{"compound": "AlSb", "space_group": "F-43m", "method": "LAK", "unit cell volume [Å³]": 246.2, "number of formula units Z": 4}
{"compound": "Hg4CdTe5", "space_group": "P3m1", "method": "r²SCAN+rVV10", "conventional cell volume [Å³]": 695.2, "number of formula units Z": 2}